Computed values

Crystal, Space group, Method, Remark, Result
Hf on H-terminated diamond(111), -, r²SCAN with HSE06 band edges, this method failed its lab check, Φ_Bn 4.51 eV; Φ_Bp 0.79 eV
monoclinic La₂FePdO₆, No. 12, r²SCAN+U, -, site-projected magnetic moment of Fe 3.85 Bohr magnetons; site-projected magnetic moment of Pd -0.40 Bohr magnetons